Calculated properties

We ran r2SCAN meta-GGA on CaNiAl3 (Pnma, #62) and found that its elastic constant C11 is 147 GPa, its elastic constant C12 is 39.4 GPa, its elastic constant C13 is 43.0 GPa, its elastic constant C22 is 149 GPa, its elastic constant C23 is 60.0 GPa and its elastic constant C33 is 145 GPa.
When Na8P8O24·6H2O (P-1, #2) is calculated with r2SCAN meta-GGA, the average partial charge on sodium by Bader partitioning is 0.90 e, the average partial charge on hydrogen by Bader partitioning is 0.62 e, the average partial charge on phosphorus by Bader partitioning is 3.85 e and the average partial charge on oxygen by Bader partitioning is -1.51 e.
We ran r²SCAN+rVV10 on Na3LaU2Te6 (C2/m, #12) and found that its avg. Bader vol. (Na) is 10.2 Å3, its avg. Bader vol. (La) is 23.6 Å3, its avg. Bader vol. (U) is 24.6 Å3 and its avg. Bader vol. (Te) is 49.5 Å3.
We ran HSE06 hybrid DFT on Ag2Mn2AlS6 (C2/m, #12) and found that its calculated Eg (one spin channel) is 2.33 eV.
We ran r²SCAN+U, scaled to measurement on MgZnSiO4 (Pnma, #62) and found that its photoluminescence (PL) emission energy of divalent manganese from r2SCAN with a Hubbard U correction is 1.91 eV.
When C6H6I2N2O (P-1) is calculated with r²SCAN+rVV10, the occupation n_2p per C atom is 2.6, the occupied C 2p band centre relative to the VBM is -5.51 eV, the occupation n_1s per H atom is 0.6, the occupied H 1s band centre relative to the VBM is -6.75 eV, the occupation n_2p per O atom is 4.6 and the occupied O 2p band centre relative to the VBM is -3.05 eV.
We ran HSE06 hybrid DFT on BaPtAu4 (Cmmm, #65) (at 1 GPa) and found that its lowest zone-center optical phonon frequency (negative if imaginary) is 45.04 cm⁻¹.
We ran r²SCAN shifted to the HSE06 gap on Na5Tb4Si4O16F (I-4, #82) (remark: 4f levels left out) and found that its absorption threshold for vertical transitions at α = 1 μm⁻¹ is 6.97 eV, its calculated E_onset − Eg is 0.35 eV, its absorption threshold for vertical transitions at α = 10 μm⁻¹ is 7.70 eV, its absorption coefficient at 589 nm from direct transitions is 0.00 per μm and its ideal solar cell efficiency η (thickness L = 0.5 μm, direct absorption) is 0.0 %.
When Ta5V (P4/mmm) (+3% uniaxial strain along [110], other dimensions held) is calculated with r2SCAN meta-GGA, the calculated VBM–CBM gap is 0.00 eV.
We ran r2SCAN meta-GGA on SrIn2Sn (P2_1/m, #11) and found that its elastic constant C44 is 16.8 GPa, its elastic constant C55 is 16.4 GPa, its elastic constant C66 is 12.3 GPa, its elastic constant C15 is 1.2 GPa, its elastic constant C25 is -3.1 GPa and its elastic constant C35 is 0.7 GPa.
When the Ca 2p3/2 core level of CaF2 (Fm-3m) is calculated with HSE06 hybrid DFT, the electron binding energy with the valence band edge Ev taken as zero is 341.75 eV.
We ran r²SCAN+rVV10 on MgAl2Se4/HfNI bilayer and found that its areal binding energy is 13.29 meV Å⁻², its vdW gap width is 3.716 Å and its interlayer dipole step is -0.005 eV.
When V6SnSi (Pm-3, #200) is calculated with r2SCAN meta-GGA, the average partial charge on vanadium by Bader partitioning is 0.44 e, the average partial charge on tin by Bader partitioning is -1.30 e and the average partial charge on silicon by Bader partitioning is -1.37 e.
We ran r2SCAN meta-GGA on Pd2PtAg (Cmmm, #65) and found that its average partial charge on palladium by Bader partitioning is 0.02 e, its average partial charge on platinum by Bader partitioning is -0.23 e and its average partial charge on silver by Bader partitioning is 0.20 e.
We ran r2SCAN meta-GGA on EuSbO4 (P2_1/c, #14) and found that its isochoric specific heat capacity (298 K) is 0.339 J/g·K.
We ran HSE06 hybrid DFT on a (111) slab of zinc tetracyanonickelate (P4_2/mcm, #132) (terminated by half a plane of Ni, with ZnCN beneath, from the bulk band edges) and found that its CBM depth below vacuum is 3.09 eV.
We ran r2SCAN meta-GGA on LiGeTaO5 (C2/c, #15) and found that its mass per unit volume is 5.64 g/cm^3.
When the (B_Ge + S_Ge) complex in diamond-cubic germanium is calculated with HSE06 hybrid DFT (remark: shallow levels aren't counted), the max. stable charge state is 1 e and the lower limit of the stable charge-state range is 0 e.
We ran r2SCAN meta-GGA on SrOs4Sb12 (Im-3, #204) and found that its Sr-4d N(EF) per eV per Sr atom is 0.19, its Os-5d N(EF) per eV per Os atom is 1.45, its Sb-5s N(EF) per eV per Sb atom is 0.019 and its Sb-5p N(EF) per eV per Sb atom is 0.66.
When vanadium monoselenide (P-6m2, #187) is calculated with DFT (PBEsol) (remark: without LO-TO splitting), the highest-frequency Γ mode without LO–TO splitting is 312 cm⁻¹.
We ran r²SCAN + SOC on conduction-band electrons in Y2TiMoO8 (I-4, #82) and found that its (PF/τ)_max (300 K) is 10 ×10¹⁰ W/(m K² s), its (PF/τ)_max (600 K) is 14 ×10¹⁰ W/(m K² s) and its (PF/τ)_max (900 K) is 14 ×10¹⁰ W/(m K² s).
When non-crystalline germanium-arsenic-selenium (26 at.% Ge, 15 at.% As and 59 at.% Se) is calculated with r²SCAN with HSE06's shift (remark: a learned potential made the glass; this method failed a lab check: Tauc gap, between like materials), the calculated Tauc gap is 1.49 eV.
We ran HSE06 hybrid DFT on YRh (P6_3/mmc, #194) and found that its calculated VBM–CBM gap is 0.00 eV.
When K4Ba3PaO8 (C2/m, #12) is calculated with r²SCAN shifted to the HSE06 gap, the refractive index n for 589 nm light polarised nearly normal to the b–c plane is 2.41, the index of refraction along b at a wavelength of 589 nm is 1.79 and the principal refractive index at 589 nm (axis inclined 5° to c) is 1.81.